First-principles data

## hexagonal BaSrNi4Sn2 (No. 187)
DFT-r2SCAN results
elastic constant (C11): 157 GPa
elastic constant (C12): 73.6 GPa
elastic constant (C13): 21.7 GPa
elastic constant (C33): 94.9 GPa
elastic constant (C44): 14.0 GPa

## tetragonal SrHgBr4 (No. 88)
r2SCAN+rVV10 results
quadrupole coupling size (Br): 209 MHz
highest NQR line (Br): 107 MHz

## double perovskite Ca2AlTaO6
DFT-r2SCAN results
gap slope with pressure: 14.4 meV/GPa
calculated gap slope with log volume: -2.76 eV
calculated least direct gap slope with log volume: -2.97 eV
hydrostatic bulk modulus: 192 GPa

## Si2N2O (Cmc21), F on O's site
DFT-HSE06 results
remark: shallow levels aren't counted
highest stable charge: 1 e
lowest stable charge: -1 e